[PBE+D3(BJ)] SbTaF8 (P2/m): conventional cell volume = 155.3 Å³, number of formula units Z = 1
[HSE12s] Cu3Zn (P-6m2, #187): conventional cell volume = 50.91 Å³, number of formula units Z = 1, volume per atom = 12.73 Å³
[PBEsol] YbBi2O4I (P4/mmm, #123): conventional cell volume (Z = 1) = 142.3 Å³
[r²SCAN] Li3Ag5F8 (R-3m, #166): conventional cell volume (hexagonal axes, Z = 3) = 589.0 Å³
[PBE] ordered Zn0.5Hg0.5Te (R3m, #160): conventional cell volume (hexagonal axes, 12 atoms) = 394.3 Å³
[r²SCAN] TiWTc2 (Fm-3m): conventional cell volume = 238.4 Å³, number of formula units Z = 4
[LDA] NaLiHgF6 (P312, #149): conventional cell volume (9 atoms) = 109.4 Å³
[PET-MAD-S 1.6 (machine-learned potential)] WPtGe2 (Fm-3m): conventional cell volume = 240.7 Å³, number of formula units Z = 4